DFT results

| crystal | space group | method | result |
|---|---|---|---|
| CdHgSe2 | P4/mmm, tetragonal | PET-MAD-S 1.6 (machine-learned potential) | cell volume 282.6 Å³; number of formula units Z 3 |
| Fe7Ir | Im-3m, cubic | r2SCAN | cell volume (16 atoms) 195.7 Å³ |